When YNi3Cu2 (P6/mmm) is calculated with hybrid DFT (HSE06), the softest optical mode frequency at q = 0 (negative if unstable) is 43.68 cm⁻¹. When Cs2RbIrO6 (Fm-3m) is calculated with DFT (r2SCAN), the volume per atom is 19.4 Å³/atom. We ran DFT (r2SCAN) on ZrSi2O6 (C2/c) and found that its shear modulus of elasticity is 52 GPa and its elastic modulus is 130 GPa. When Y(i) in yttrium aluminum monoclinic (P21/c) is calculated with r²SCAN with HSE06 band edges, the number of unpaired electrons per defect of charge +3 is 0.00, the number of unpaired electrons per defect of charge +2 is 1, the number of unpaired electrons per defect of charge +1 is 0.00, the number of unpaired electrons per defect of charge 0 is 1 and the number of unpaired electrons per defect of charge -1 is 0.00.